[HSE06] TiNbMoAl [P4mm], sheared by +3.6% between the [001] and [110] axes: lowest q = 0 optical phonon frequency ν_opt (minus sign if imaginary) = 150.1 cm-1
[PBEsol] lithium rubidium sulfate (RbLiSO4) [F-43m]: lowest q = 0 optical phonon frequency ν_opt (minus sign if imaginary) = -88.92 cm-1
[CHGNet 0.3.0 (machine-learned potential)] gadolinium stannate (Gd2Sn2O7) [C2/m]: lowest q = 0 optical phonon frequency ν_opt (minus sign if imaginary) = 76.98 cm-1
[PBEsol] TiCu2Al [F-43m], lattice parameters set to TiCu2Ga values: lowest q = 0 optical phonon frequency ν_opt (minus sign if imaginary) = 174.8 cm-1, EPC constant λ = 0.379, electron mean free path λ (300 K) = 4.282 nm
[PBEsol] AlSc2In [P4/mmm] (remark: doubtful: differences from other cells or methods may come from unequal k-meshes, smearings or other settings): lowest q = 0 optical phonon frequency ν_opt (minus sign if imaginary) = 130.4 cm-1
[PBEsol] Al3BN2P2 [P3m1]: lowest q = 0 optical phonon frequency ν_opt (minus sign if imaginary) = 86.54 cm-1
[HSE06] L12 TiPd3, (001)-plane biaxial strain: -2%: lowest q = 0 optical phonon frequency ν_opt (minus sign if imaginary) = 123.9 cm-1
[r2SCAN+D3(BJ)] ZrSn2S4Se2 [P3m1], uniaxial strain ∥ [11-20]: +3%: lowest q = 0 optical phonon frequency ν_opt (minus sign if imaginary) = 20.77 cm-1
[PET-OMat-S (machine-learned potential)] WPtNi [P4/nmm]: lowest q = 0 optical phonon frequency ν_opt (minus sign if imaginary) = 48.38 cm-1
[r2SCAN] CaSnTe2 [P4/mmm]: lowest q = 0 optical phonon frequency ν_opt (minus sign if imaginary) = -40.68 cm-1
[PET-OMat-S (machine-learned potential)] Ba2VSbO6 [Fm-3m]: lowest q = 0 optical phonon frequency ν_opt (minus sign if imaginary) = 118.2 cm-1
[r2SCAN] MgGe2HgTe4 [P2/m]: lowest q = 0 optical phonon frequency ν_opt (minus sign if imaginary) = 12.82 cm-1
[HSE06] GaAl3BAs5 [R3m], (0001)-plane biaxial strain: +1.5%: lowest q = 0 optical phonon frequency ν_opt (minus sign if imaginary) = 51.25 cm-1
[PBEsol] CeAg2Cd [Fm-3m]: lowest q = 0 optical phonon frequency ν_opt (minus sign if imaginary) = 75.94 cm-1
[GFN1-xTB (tight binding)] In2AlP2As [I-4m2]: lowest q = 0 optical phonon frequency ν_opt (minus sign if imaginary) = 32.15 cm-1
[PBEsol] Ca3S2Se [P-3m1], (10-10)-plane biaxial strain: -1.2%: lowest q = 0 optical phonon frequency ν_opt (minus sign if imaginary) = 114.2 cm-1, average κL at 300 K = 11.06 W m⁻¹ K⁻¹, κL perpendicular to c at 300 K = 11.58 W m⁻¹ K⁻¹, lattice contribution to the c-axis thermal conductivity at 300 K = 10.00 W m⁻¹ K⁻¹, isotropic average of the lattice thermal conductivity tensor at 300 K in the absence of isotopic disorder = 11.67 W m⁻¹ K⁻¹